Sc2Fe2Co15 (R-3m) was studied in r²SCAN, where its E_hull equals 40 meV atom⁻¹, its cohesive energy equals 4.74 eV atom⁻¹, its N(E_F) equals 0.68 per eV per atom, its bare electronic specific heat coefficient γ equals 30.4 mJ/(mol K²) and its crystal density equals 7.78 g/cm^3.
Within r²SCAN, La2Co14B (lanthanum cobalt boride) (#136) is found to have an E_hull of 31 meV atom⁻¹, a cohesive energy of 4.77 eV atom⁻¹, a N(E_F) of 0.82 per eV per atom, a bare electronic specific heat coefficient γ of 32.6 mJ/(mol K²) and a crystal density of 8.33 g/cm^3.
LaFe3Ga2 intermetallic (#191) was studied in r²SCAN, where its E_hull equals 258 meV atom⁻¹, its cohesive energy equals 4.09 eV atom⁻¹, its N(E_F) equals 0.70 per eV per atom, its bare electronic specific heat coefficient γ equals 9.90 mJ/(mol K²) and its crystal density equals 7.48 g/cm^3.
UTcNi2 intermetallic (#123) was studied in r²SCAN, where its E_hull equals 0.0 meV atom⁻¹, its cohesive energy equals 5.49 eV atom⁻¹, its N(E_F) equals 0.89 per eV per atom, its bare electronic specific heat coefficient γ equals 8.40 mJ/(mol K²), its crystal density equals 13.23 g/cm^3 and its formation energy with SOC equals -0.278 eV atom⁻¹.
Within PBEsol+DMFT, Cd3Y4Fe2 intermetallic (#10) is found to have a Sommerfeld parameter γ of 55.683 mJ/(mol K²).
Within r2SCAN+rVV10, amorphous Ge47Se53 (remark: a learned potential made the glass) is found to have a vibrational entropy at 300 K of 4.82 k_B per atom and a zero-point vibrational energy (ZPVE) of 26.5 meV atom⁻¹.
Fe2Pu3N6 (I4/mmm) was studied in r²SCAN, where its E_hull equals 0.0 meV atom⁻¹, its cohesive energy equals 5.34 eV atom⁻¹, its N(E_F) equals 0.40 per eV per atom, its bare electronic specific heat coefficient γ equals 10.3 mJ/(mol K²), its crystal density equals 11.88 g/cm^3 and its formation energy with SOC equals -1.010 eV atom⁻¹.
Within r2SCAN+rVV10, Y6AgTe3Se2 (C2/m) is found to have an E_hull of 24 meV atom⁻¹, a cohesive energy of 5.04 eV atom⁻¹, a N(E_F) of 0.40 per eV per atom, a bare electronic specific heat coefficient γ of 11.4 mJ/(mol K²), a crystal density of 6.10 g/cm^3 and a formation energy with SOC of -1.521 eV atom⁻¹.
Within r²SCAN, CaLa5In6 (Cmmm) is found to have an E_hull of 14 meV atom⁻¹, a cohesive energy of 3.64 eV atom⁻¹, a N(E_F) of 0.52 per eV per atom, a bare electronic specific heat coefficient γ of 14.6 mJ/(mol K²) and a crystal density of 6.44 g/cm^3.
Sr2Mo2CP2 (#12) (biaxial ε_∥ = -1%, (100) plane) was studied in PBEsol+DMFT, where its Sommerfeld parameter γ equals 15.617 mJ/(mol K²).
Within r²SCAN, ScCoGa (P63/mmc) is found to have an E_hull of 100 meV atom⁻¹, a cohesive energy of 4.28 eV atom⁻¹, a N(E_F) of 0.68 per eV per atom, a bare electronic specific heat coefficient γ of 4.80 mJ/(mol K²) and a crystal density of 6.11 g/cm^3.
Within PBEsol+DMFT, MoIrSi (molybdenum iridium silicide) (#74) is found to have a Sommerfeld parameter γ of 4.464 mJ/(mol K²).
CdMn2O4 (I41/amd) was studied in r2SCAN+U, where its lattice vibrational entropy at 50 K equals 9.8 J/(mol K), its lattice vibrational entropy at 100 K equals 35.7 J/(mol K), its lattice vibrational entropy at 200 K equals 91.7 J/(mol K), its lattice vibrational entropy at 298 K equals 140.0 J/(mol K), its lattice vibrational entropy at 600 K equals 246.4 J/(mol K) and its lattice vibrational entropy at 1000 K equals 331.8 J/(mol K).
Within r²SCAN, LaRh intermetallic (#62) is found to have an E_hull of 62 meV atom⁻¹, a cohesive energy of 5.44 eV atom⁻¹, a N(E_F) of 0.34 per eV per atom, a bare electronic specific heat coefficient γ of 1.60 mJ/(mol K²) and a crystal density of 8.49 g/cm^3.
Within a learned potential, harmonic, at constant volume, without any electrons' part, on a structure that the potential relaxed and DFT didn't, CsVWO6 (Cc) is found to have a constant-volume heat capacity C_V at 298 K (MLIP, harmonic approximation) of 167.4 J/(mol K).
Ca3PtAl3 intermetallic (#12) was studied in r²SCAN, where its E_hull equals 65 meV atom⁻¹, its cohesive energy equals 3.82 eV atom⁻¹, its N(E_F) equals 0.56 per eV per atom, its bare electronic specific heat coefficient γ equals 9.24 mJ/(mol K²), its crystal density equals 3.79 g/cm^3 and its formation energy with SOC equals -0.572 eV atom⁻¹.
Within r²SCAN, Sr2PdPtAl4 (Amm2) is found to have an E_hull of 3 meV atom⁻¹, a cohesive energy of 4.24 eV atom⁻¹, a N(E_F) of 0.44 per eV per atom, a bare electronic specific heat coefficient γ of 8.32 mJ/(mol K²), a crystal density of 5.41 g/cm^3 and a formation energy with SOC of -0.770 eV atom⁻¹.
SrCr2C2 (strontium chromium carbide) (#139) (biaxial ε_∥ = -1%, (001) plane) was studied in PBEsol+DMFT, where its Sommerfeld parameter γ equals 20.880 mJ/(mol K²).
SnSbBS4 (#4) was studied in r2SCAN+rVV10, where its constant-volume heat capacity at 50 K equals 52.5 J/(mol K), its constant-volume heat capacity at 100 K equals 93.1 J/(mol K), its constant-volume heat capacity at 200 K equals 131.6 J/(mol K), its constant-volume heat capacity at 298 K equals 148.4 J/(mol K), its constant-volume heat capacity at 600 K equals 165.9 J/(mol K) and its constant-volume heat capacity at 1000 K equals 170.8 J/(mol K).
Within r2SCAN+rVV10, a-Sn–Si–O (26.3 at.% Sn, 7 at.% Si and 66.7 at.% O) (remark: a learned potential made the glass) is found to have a vibrational entropy at 300 K of 2.21 k_B per atom and a zero-point vibrational energy (ZPVE) of 76.2 meV atom⁻¹.
Within r²SCAN, CaYMg6 (Amm2) is found to have an E_hull of 38 meV atom⁻¹, a cohesive energy of 2.12 eV atom⁻¹, a N(E_F) of 0.66 per eV per atom, a bare electronic specific heat coefficient γ of 12.48 mJ/(mol K²) and a crystal density of 2.20 g/cm^3.
Ca3Pd3Sn intermetallic (#63) was studied in r²SCAN, where its E_hull equals 36 meV atom⁻¹, its cohesive energy equals 3.85 eV atom⁻¹, its N(E_F) equals 0.51 per eV per atom, its bare electronic specific heat coefficient γ equals 8.47 mJ/(mol K²), its crystal density equals 5.69 g/cm^3 and its formation energy with SOC equals -0.735 eV atom⁻¹.
Within PBEsol+DMFT, Ti3Ru intermetallic (#63) is found to have a Sommerfeld parameter γ of 10.208 mJ/(mol K²).
Within r2SCAN+rVV10, Ag2SnTeS2 (#36) is found to have a lattice vibrational entropy at 50 K of 63.0 J/(mol K), a lattice vibrational entropy at 100 K of 123.0 J/(mol K), a lattice vibrational entropy at 200 K of 206.4 J/(mol K), a lattice vibrational entropy at 298 K of 261.6 J/(mol K), a lattice vibrational entropy at 600 K of 363.0 J/(mol K) and a lattice vibrational entropy at 1000 K of 438.6 J/(mol K).